| Formula | Space group | Method | Result |
|---|---|---|---|
| Ti4CaSr3O12 | No. 6 | PBEsol | bulk modulus 156 GPa |
| Sc3Pd4In2 | P-3m1 | r2SCAN | formation energy -0.81 eV/atom |
| KCuRu2O8 | R-3 | r2SCAN | nearest neighbours (Ru–O) 1.73 Å; nearest neighbours (Cu–O) 2.02 Å; nearest neighbours (K–O) 2.96 Å |
| SnPtCoSc | No. 216 | r2SCAN | states at Fermi level with spin-orbit coupling 0.23 per eV per atom |
| AlInCu2Ni2Ti2 | No. 115 | r2SCAN | bulk modulus 157 GPa |
| AlZnScGe2 | No. 156 | r2SCAN | plasma frequency 2.70 eV; rms Fermi velocity 5.37 ×10⁵ m/s; resistivity times mean free path 40.5 ×10⁻¹⁶ Ω m²; lowest plasma frequency 2.26 eV; highest plasma frequency 2.90 eV; resistivity times mean free path along best axis 34.0 ×10⁻¹⁶ Ω m² |
| RhCa3C4 | No. 71 | r2SCAN | least plasma energy over polarisations 1.42 eV; ratio of the second-greatest to the greatest of the three principal plasma energies 0.68; share of sunlight that a flat surface absorbs 58 %; transmittance of daylight through a film 10 nm thick 41 %; plasmonic quality −ε1/ε2 at 633 nm 0.00; reflectance at 633 nm 32 % |
| Sn2ZnIr2RhY3 | No. 38 | r2SCAN | unscreened plasma energy of free electrons 3.11 eV; least unscreened plasma energy over polarisations 1.84 eV; lowest plasmon 14.83 eV; sunlight absorbed by an opaque piece 44 %; daylight through a 10 nm film 29 %; width of hyperbolic range 0.00 eV |